- Co2I3Cl (P21): a study of an altermagnet's splitting in HSE06 (with r²SCAN+rVV10's k-mesh correction) (remark: from a coarse k-mesh) mean altermagnetic spin-splitting energy calculated with the HSE06 hybrid functional 0.025 eV
- Ba3Mn2Hg2As2 (I4/mmm): DFT (r2SCAN) crystallographic density Dx 6.83 g/cm3, formation energy ΔEcp relative to the most competing phases 50 meV/atom, crystal binding energy relative to isolated atoms 2.94 eV atom⁻¹, density of states at the Fermi level 0.51 per eV per atom
- TiVO4(100) surface (Cmmm), film thickness 13.0 Å: PET-OMat-S (machine-learned potential) surface energy γ 0.28 J m⁻²
- LiOH (Ama2): hybrid DFT (HSE06) E_form -1.60 eV atom⁻¹; vs expt.: LiOH (P4/nmm): formation enthalpy -487.23 kJ/mol (298 K)
- ZnBN (P-6m2): r²SCAN+rVV10 magnetic moment 0.00 μ_B/atom
- TlSr2SbO6 (R-3): DD-r²SCANH with spin-orbit coupling Eg^dir − Eg (DD-r2SCANH) 0.00 eV
- hexagonal Sb2Te (P-3m1): r²SCAN+rVV10 crystallographic density Dx 6.46 g/cm3, formation energy ΔEcp relative to the most competing phases 5 meV/atom, crystal binding energy relative to isolated atoms 2.77 eV atom⁻¹, density of states at the Fermi level 0.05 per eV per atom
- KScO2 (R-3m): HSEsol theoretical band gap Eg 5.29 eV
- Cs3AuPb4 (Pmmn): hybrid DFT (HSE06) theoretical band gap Eg 0.87 eV
- Ti2NbCN2 (I4mm): r²SCAN+SOC average DOS within approximately ±0.2 eV of the Fermi level 0.302 states/eV per atom, Drude plasma energy ħω_p averaged over directions 7.033 eV, ωp (basal plane) 8.034 eV, unscreened plasma frequency along c 4.396 eV, mean ρ0 × λ over crystal directions 7.775 10⁻¹⁶ Ω m², (ρλ)_ab 6.163 10⁻¹⁶ Ω m²
- Tl2BaI4 (I4/mmm): hybrid DFT (HSE06) theoretical Eg^dir 2.19 eV
- Bi2ZnPdO6 (C2/c): DFT (r2SCAN) (remark: without LO-TO splitting) highest optical phonon frequency at Γ 627 cm^-1
- RbNbOCl4 (C2): DFT (r2SCAN) electronic contribution to the dielectric constant 3.38
- LuPdAs (P-62m): DFT (r2SCAN) E_form -1.23 eV atom⁻¹
- Sc2V3Si4 (P21/c): DFT-PBE crystallographic density Dx 4.37 g/cm3, formation energy ΔEcp relative to the most competing phases -53 meV/atom, crystal binding energy relative to isolated atoms 5.48 eV atom⁻¹, density of states at the Fermi level 0.59 per eV per atom
- Na3Fe2O5 (P1): r²SCAN+U magnetic moment 0.40 μ_B/atom